Calculations on rock-salt ZrN (space group Fm-3m) with PW91 yield a unit cell volume of 97.42 Å³ and a number of formula units Z of 4.
Calculations on Mn$_{2}$Au$_{4}$Ni$_{3}$ (space group C2/m) with HSE06 yield a unit cell volume (18 atoms) of 277.5 Å³ and a volume per atom of 15.42 Å³.
Calculations on Li$_{2}$SeO$_{4}$·H$_{2}$O (space group P2$_{1}$) with r2SCAN+rVV10 yield a unit cell volume (Z = 2) of 216.0 Å³.
Calculations on SrAl$_{2}$H$_{2}$ (space group P-3m1) with r²SCAN yield a unit cell volume of 84.42 Å³ and a number of atoms in the cell of 5.
Calculations on ordered Zn0.5Cd0.5S0.25Se0.25Te0.5 (space group Amm2, #38) with PBEsol yield a unit cell volume of 433.2 Å³ and a number of atoms in the cell of 16.
With optB86b-vdW, we obtain for TiTl$_{2}$ (space group C2/m) a unit cell volume (6 atoms) of 138.1 Å³ and a volume per atom of 23.01 Å³.
Calculations on the titanium aluminum oxide TiAlO3 (space group R3c, rhombohedral) with SevenNet-0 (machine-learned potential) yield a unit cell volume (hexagonal axes) of 294.4 Å³ and a number of atoms in the cell of 30.
Calculations on BaCaSmAgO$_{5}$ (space group Pmc2$_{1}$) with r²SCAN yield a unit cell volume (Z = 2) of 261.7 Å³.